- C₇H₉LiO₉S (#2): r2SCAN+rVV10 bulk modulus 23 GPa
- Ir₂Y₅O₁₂ (#12): DFT (r2SCAN) elastic constant (C44) 55.4 GPa, elastic constant (C55) 70.9 GPa, elastic constant (C66) 59.3 GPa, elastic constant (C15) 10.8 GPa, elastic constant (C25) -3.3 GPa, elastic constant (C35) -3.8 GPa
- PtHfIrO6 (P42nm): DFT (r2SCAN) magnetic moment 0.11 μB per atom
- Pd₄FeMn₃ (#10), biaxially strained by +1% in the (001) plane: DFT (PBEsol) volume 14.2 Å³ per atom
- Ga₃AuMg₃Ge₂ (#189): DFT (r2SCAN) colour CIELAB (L*) 83, colour CIELAB (a*) 4, colour CIELAB (b*) -3, colour CIELAB (C*) 5
- a-(ZnO)₀.₈₈₃(Ga₂O₃)₀.₁₁₇: r2SCAN with HSE06's shift (remark: a learned potential made the glass) refractive index at 633 nm 2.003
- Lu4PdGa12 (Im-3m): DFT (r2SCAN) states at the Fermi level 0.16 per eV per atom
- Ga₅PAs₃Sb (#44): PET-OMat-S (machine-learned potential) (remark: without LO-TO splitting) highest zone-center phonon 323 cm⁻¹
- GaY₄TeSe₂ (#10): r2SCAN+rVV10 volume 25.7 Å³ per atom
- Ag₂SrGeSeS₃ (#1): r2SCAN with spin–orbit coupling (remark: The undoped crystal's own electrons and holes change the coefficient by 10 μV/K or more up to 10¹⁸ per cm³ at 900 K, and the second set's often at heavier doping and lower temperature too. Those values hang on the gap, and on giving electrons and holes the same relaxation time. r2SCAN usually makes a gap too narrow. HSE06 gives these bands a gap of 1.25 eV) undoped conductivity over relaxation time (best conducting, 600 K) 0.0035 ×10¹⁸ per Ω m s, undoped conductivity over relaxation time (best conducting, 900 K) 0.067 ×10¹⁸ per Ω m s, undoped conductivity over relaxation time (second, 600 K) 0.0027 ×10¹⁸ per Ω m s, undoped conductivity over relaxation time (second, 900 K) 0.052 ×10¹⁸ per Ω m s, undoped conductivity over relaxation time (third, 600 K) 0.0016 ×10¹⁸ per Ω m s, undoped conductivity over relaxation time (third, 900 K) 0.031 ×10¹⁸ per Ω m s
- GaAl₃N₂Bi₂ (#35): DFT-LDA lowest optical phonon at the zone centre (negative if imaginary) -84.95 cm⁻¹
- BiAu₇Cr (#99): DFT (r2SCAN) density 15.01 g/cm³, energy above competing phases 103 meV/atom, cohesive energy 3.25 eV/atom, states at Fermi level 0.34 per eV per atom
- cubic NiAl (110) deposited on hexagonal Nb₃Se₄ (101̄0): r2SCAN+rVV10 work of separation 1.45 J/m², shortest distance across 2.42 Å, contact potential 1.30 eV
- VTiSr₃O₇ (#107): r2SCAN+U hole mass (in the ab plane) 1.8 m_e
- Bi₂In₆Co (#189): r2SCAN+rVV10 volume 25.1 Å³ per atom
- CoCu₂F₈ (#2): r2SCAN+U+rVV10 formation energy -1.82 eV per atom
- HfV2B4 (Immm): DFT (r2SCAN) mean interband ε2 from 800 to 2500 nm 42
- Ni₄CoNb (#216): DFT (r2SCAN) absorption of a small sphere in water (400 to 700 nm) 12 μm²/μm³, absorption of a small sphere in water (700 to 1350 nm) 3.3 μm²/μm³
- Mo₄TaS₁₀ (#1): r2SCAN+rVV10 resistivity times mean free path along worst axis 72.7 ×10⁻¹⁶ Ω m²
- Ni₅Ru₄V₄ (#87): DFT (r2SCAN) lattice constant a 9.210 Å, lattice constant c 3.759 Å, density 9.389 g/cm³, mean distance to the nearest neighbour 2.447 Å, shortest distance between two atoms 2.438 Å
- a-W₂₅O₇₅ (at.%), N-on-O substitution (N_O), mean value for the sites sampled: hybrid DFT (HSE06) (remark: this method missed its lab check; a learned potential made the glass) vertical level above valence band (charge 0 to +1) 0.14 eV, vertical level below conduction band (charge 0 to +1) 3.62 eV, vertical level above valence band (charge 0 to -1) 3.39 eV, vertical level below conduction band (charge 0 to -1) 0.37 eV, vertical level above valence band (charge -1 to 0) 0.48 eV, vertical level below conduction band (charge -1 to 0) 3.29 eV
- hexagonal V₂AlC (0001) deposited on cubic Cu₃Au (111): r2SCAN+rVV10 work of separation 4.05 J/m², shortest distance across 2.44 Å, contact potential -0.146 eV
- CdIn2GeAs4 (I-42m), Cd on In's site, in the growth that favours it most: r2SCAN+rVV10 with HSE06 band edges formation energy with Fermi level in mid gap 0.41 eV
- K2Sr6CrTi4Os3O24 (R-3m): r2SCAN+U, by a search for non-collinear orders net moment with spins free to turn 2.45 μB per formula unit
- LiCaSb (Pnma): r2SCANh, of the electrons alone, at long wavelengths birefringence 0.037, refractive index 2.928
- Y₅O₄F₇ (#41): hybrid DFT (HSE06) calculated band gap 6.98 eV
- rock-salt NbC (#225): DFT (r2SCAN) spin polarisation of the current, negative for the minority spin 0.00 %, lowest plasma frequency of any direction 7.71 eV, highest plasma frequency of any direction 7.71 eV, resistivity times mean free path 7.1 10⁻¹⁶ Ω m², resistivity times mean free path, along the best axis 7.1 10⁻¹⁶ Ω m², resistivity times mean free path, along the worst axis 7.1 10⁻¹⁶ Ω m²
- a-(ZnO)₀.₈₃(Ga₂O₃)₀.₀₈₈(In₂O₃)₀.₀₈₂: r2SCAN+rVV10 (remark: a learned potential made the glass) density 5.70 g/cm³
- TaCrO₄ (#13): DFT (r2SCAN) density 7.71 g/cm³, energy above competing phases -20 meV/atom, cohesive energy 6.64 eV/atom
- AuIr₃La₂Sb₄ (#115): DFT (r2SCAN) interband ε2 (0.5 eV) 49, interband ε2 (0.75 eV) 28, interband ε2 (1 eV) 21, interband ε2 (1.25 eV) 18, interband ε2 (1.5 eV) 15, interband ε2 (2 eV) 12
- CrHoO₄ (#88): r2SCAN+U electron density of states mass 2.3 m_e, effective density of conduction states at 300 K 9e+19 per cm³, distance to the next conduction band of its spin 0.98 eV, hole mass 5.2 m_e, hole density of states mass 12 m_e, effective density of valence states at 300 K 1.1e+21 per cm³
- rutile SnO₂ (#136): DFT-LDA formation energy -1.98 eV per atom; vs lab value: formation enthalpy = -138.8 kcal/mol, or -2.006 eV/atom (rutile)